Calculated properties

tetragonal Ba2AgSbO6 (I4/m, No. 87) was studied in HSE06, where its volume equals 14.5 Å3/atom. trigonal TiTa2CN2 (P3m1, No. 156) was studied in HSE06, where its volume equals 10.6 Å3/atom.